Within r²SCAN, ZrRuB4 [Pbam] is found to have a density of states at the Fermi level of 0.24 per eV per atom. Within r2SCAN+U, AgCuCo2F8 [Cmmm] is found to have a density of states at the Fermi level of 0.32 per eV per atom. Within r²SCAN, tetragonal Ca2Pt4InSn3 [P-4m2, #115] is found to have a density of states at the Fermi level of 0.47 per eV per atom. Within r²SCAN, Nb14FeIr [P4/mmm] is found to have a density of states at the Fermi level of 0.82 per eV per atom. orthorhombic Sc2Rh3Pd3 [Pmmm, #47] was studied in r²SCAN, where its density of states at the Fermi level equals 0.90 per eV per atom. cubic Sr2RhTiO6 [Fm-3m, #225] was studied in r²SCAN, where its density of states at the Fermi level equals 0.28 per eV per atom. Within r²SCAN, La3TiN4 [Pmn21] is found to have a density of states at the Fermi level of 0.20 per eV per atom. orthorhombic Y3SbAs2 [Immm, #71] was studied in r2SCAN+rVV10, where its density of states at the Fermi level equals 0.097 per eV per atom. orthorhombic ScRh2Sn2 [Pmmn, #59] was studied in r²SCAN, where its density of states at the Fermi level equals 0.31 per eV per atom. monoclinic MgCoZn12 [C2/m, #12] was studied in r²SCAN, where its density of states at the Fermi level equals 0.24 per eV per atom. Within r²SCAN, orthorhombic Ba5Rh [Pmma, #51] is found to have a density of states at the Fermi level of 0.77 per eV per atom. Within r²SCAN, Al [Fm-3m] is found to have a density of states at the Fermi level of 0.37 per eV per atom. Within r²SCAN, orthorhombic CuAl3 [Pnma, #62] is found to have a density of states at the Fermi level of 0.30 per eV per atom. Within r²SCAN, monoclinic ZrPdZn11 [C2/m, #12] is found to have a density of states at the Fermi level of 0.26 per eV per atom. Within r²SCAN, tetragonal RhAuSn4 [P4/mmm, #123] is found to have a density of states at the Fermi level of 0.33 per eV per atom. Within r²SCAN, tetragonal La2Pd4AuZn3 [P-4m2, #115] is found to have a density of states at the Fermi level of 0.46 per eV per atom.